{"compound": "ordered Hf₀.₂₅Zr₀.₇₅S₂", "space_group": "#121", "method": "PET-OMat-S (machine-learned potential)", "volume of the unit cell [Å³]": 504.0, "number of atoms in the cell": 24, "volume per atom [Å³]": 21.00}
{"compound": "KNiRhF6", "space_group": "F-43m", "method": "r2SCAN+U", "volume of the unit cell [Å³]": 504.0, "number of formula units Z": 4}
{"compound": "CuTaS3", "space_group": "Amm2", "method": "DFT-PBEsol", "volume of the unit cell [Å³]": 171.5, "number of atoms in the cell": 10, "volume per atom [Å³]": 17.15}
{"compound": "FeGa", "space_group": "P6/mmm", "method": "r2SCAN+rVV10", "volume of the unit cell (Z = 3) [Å³]": 88.07}
{"compound": "Au₂CuSn", "space_group": "#99", "method": "DFT-PBEsol", "volume of the unit cell (Z = 1) [Å³]": 69.09}
{"compound": "TaMoPt2", "space_group": "Pmm2", "method": "EAM (force field)", "volume of the unit cell [Å³]": 65.07, "number of atoms in the cell": 4}
{"compound": "Hg4SeS3", "space_group": "P-43m", "method": "DFT-PBEsol", "volume of the unit cell [Å³]": 211.0, "number of atoms in the cell": 8}
{"compound": "HfN₂V", "space_group": "#174", "method": "DFT-r2SCAN", "volume of the unit cell (Z = 3) [Å³]": 131.0, "volume per atom [Å³]": 10.91}
{"compound": "Bi₂O₈SiSr", "space_group": "#147", "method": "DFT-HSE06", "volume of the unit cell [Å³]": 168.5, "number of formula units Z": 1}
{"compound": "MoN₂V", "space_group": "#187", "method": "MACE-MPA-0 (machine-learned potential)", "volume of the unit cell [Å³]": 37.05, "number of formula units Z": 1, "volume per atom [Å³]": 9.262}
{"compound": "W", "space_group": "#229", "method": "PW91", "volume of the unit cell (2 atoms) [Å³]": 32.19, "volume per atom [Å³]": 16.09}
{"compound": "Ge4Te3Se", "space_group": "Pm-3m", "method": "SevenNet-0 (machine-learned potential)", "volume of the unit cell [Å³]": 209.3, "number of formula units Z": 1}
{"compound": "AlCu₂O₄Sc", "space_group": "#15", "method": "DFT-r2SCAN", "volume of the unit cell (Z = 4) [Å³]": 360.0, "volume per atom [Å³]": 11.25}
{"compound": "Ba₃N₃Os", "space_group": "#176", "method": "DFT-r2SCAN", "volume of the unit cell (14 atoms) [Å³]": 325.4}
{"compound": "TiCrC2", "space_group": "R-3m", "method": "DFT-PBEsol", "volume of the unit cell (hexagonal axes) [Å³]": 107.2, "number of atoms in the cell": 12}
{"compound": "Ga₂Hf₅N₃", "space_group": "#166", "method": "DFT-r2SCAN", "volume of the unit cell (hexagonal axes, 30 atoms) [Å³]": 438.0}
{"compound": "Li7Ag2As3", "space_group": "I-4m2", "method": "DFT-HSE06", "volume of the unit cell [Å³]": 361.4, "number of atoms in the cell": 24}
{"compound": "vacancy-ordered double perovskite Br₆Rb₂Sn", "method": "PET-OMat-S+D3(BJ) (machine-learned potential)", "volume of the unit cell (36 atoms) [Å³]": 1227}
{"compound": "CaCo2As2", "space_group": "I4/mmm", "method": "DFT-PBEsol", "volume of the unit cell (Z = 2) [Å³]": 158.5, "volume per atom [Å³]": 15.85}
{"compound": "ordered NaI₀.₆Br₀.₄", "space_group": "#71", "method": "r2SCAN+rVV10", "volume of the unit cell (20 atoms) [Å³]": 598.6}
{"compound": "LiNbO3-type O₃TiZn", "space_group": "#161", "method": "DFT-r2SCAN", "volume of the unit cell (hexagonal axes, Z = 6) [Å³]": 307.7}
{"compound": "Cd₄MgS₅", "space_group": "#44", "method": "PET-OMat-S (machine-learned potential)", "volume of the unit cell [Å³]": 510.1, "number of formula units Z": 2}
{"compound": "CsCuCl3", "space_group": "P-3", "method": "r2SCAN+rVV10", "volume of the unit cell [Å³]": 1226, "number of formula units Z": 6}
{"compound": "PbS₅Sn₄", "space_group": "#79", "method": "DFT-HSE06", "volume of the unit cell (Z = 2) [Å³]": 506.7}